Simulation summary

We ran r2SCAN on tetragonal MoFeRh2 intermetallic [I4/mmm, tetragonal] and found that its net moment per formula unit is 2.74 μB.
We ran r2SCAN+rVV10 on triclinic K2MnSe2S [P-1, triclinic] and found that its net moment per formula unit is 0.00 μB.
We ran r2SCAN on orthorhombic LiFeNO4 [P212121, orthorhombic] and found that its net moment per formula unit is 0.00 μB.
When orthorhombic Fe3NiIr2 intermetallic [Cmmm, orthorhombic] is calculated with r2SCAN, the net moment per formula unit is 0.00 μB.
We ran r2SCAN+rVV10 on orthorhombic ErYSeO6 [P212121, orthorhombic] (remark: 4f moments left out) and found that its net moment per formula unit is 0.00 μB.
We ran r2SCAN on orthorhombic calcium titanium tin oxide CaTi2SnO6 [Amm2, orthorhombic] and found that its net moment per formula unit is 0.00 μB.
When cubic ZrFe4Pt intermetallic [F-43m, cubic] is calculated with r2SCAN, the net moment per formula unit is 9.80 μB.
We ran r2SCAN+rVV10 on LiMo3NS5 [Cm] and found that its net moment per formula unit is 0.00 μB.
We ran r2SCAN on Ta2VCu [P42/mmc] (remark: another spin order may be lower) and found that its net moment per formula unit is 1.33 μB.
We ran r2SCAN on monoclinic potassium niobium fluoride KNbF5 [C2/c, monoclinic] (remark: the magnetic order is undecided) and found that its net moment per formula unit is 1.00 μB.
We ran r2SCAN on hexagonal YPd2Al3 intermetallic [P6/mmm, hexagonal] and found that its net moment per formula unit is 0.00 μB.
When orthorhombic Tb3Cu4Sn4 intermetallic [Immm, orthorhombic] is calculated with r2SCAN (remark: 4f moments left out), the net moment per formula unit is 0.00 μB.
We ran r2SCAN+rVV10 on rhombohedral Y8AuAs3Te4 [R-3m, rhombohedral] and found that its net moment per formula unit is 0.81 μB.
We ran r2SCAN on tetragonal Ni3Cu2Be4Bi intermetallic [P4/nmm, tetragonal] and found that its net moment per formula unit is 0.24 μB.
When rhombohedral Mn6SbO12 [R-3, rhombohedral] is calculated with r2SCAN+U, the net moment per formula unit is 23.00 μB.
We ran r2SCAN+U on cubic rubidium cobalt fluoride RbCo2F6 [F-43m, cubic] and found that its net moment per formula unit is 1.00 μB.
We ran r2SCAN on orthorhombic GdPd intermetallic [Cmcm, orthorhombic] and found that its net moment per formula unit is 7.43 μB.
We ran r2SCAN+U on triclinic manganese chromium oxide MnCr2O8 [P-1, triclinic] and found that its net moment per formula unit is 0.00 μB.
When tetragonal silver mercury gallium telluride AgHg2GaTe4 [I-42m, tetragonal] is calculated with r2SCAN+rVV10, the net moment per formula unit is 0.00 μB.
When triclinic PbCu16Zn7Ge7SiS32 [P1, triclinic] is calculated with r2SCANh, the net moment per formula unit is 0.00 μB.
When hexagonal LiBC [P63/mmc, hexagonal] is calculated with HSE06, the net moment per formula unit is 0.00 μB.
When monoclinic potassium sodium neptunium telluride K3NaNp2Te6 [C2/m, monoclinic] is calculated with r2SCAN+rVV10, the net moment per formula unit is 0.00 μB.
We ran r2SCAN on rhombohedral Li3Bi intermetallic [R3m, rhombohedral] and found that its net moment per formula unit is 0.00 μB.
When tetragonal tin molybdenum oxide SnMoO4 [I41md, tetragonal] is calculated with WC, the net moment per formula unit is 1.90 μB.
When ScAlW3O12 [P213] is calculated with r2SCAN, the net moment per formula unit is 0.00 μB.
When Rh2CuSi [P4/mmm] is calculated with r2SCAN, the net moment per formula unit is 0.00 μB.
We ran r2SCAN+rVV10 on tetragonal lithium lead zinc oxide Li2PbZnO4 [I-4m2, tetragonal] and found that its net moment per formula unit is 0.00 μB.
When orthorhombic cesium cobalt palladium fluoride CsCoPdF5 [Imma, orthorhombic] is calculated with r2SCAN+U, the net moment per formula unit is 0.00 μB.
We ran HSE06 on monoclinic lithium chromium molybdenum oxide Li3CrMo2O6 [C2/m, monoclinic] (remark: not the ground state; doubtful) and found that its net moment per formula unit is 1.00 μB.
We ran r2SCAN+U on trigonal barium cobalt tungsten oxide BaCoWO6 [P312, trigonal] and found that its net moment per formula unit is 0.00 μB.
When monoclinic BiCdO2Cl [P21/m, monoclinic] is calculated with r2SCAN+rVV10, the net moment per formula unit is 0.00 μB.
We ran r2SCAN on tetragonal magnesium iridium zinc boride Mg2Ir5ZnB2 [P4/mbm, tetragonal] and found that its net moment per formula unit is 0.00 μB.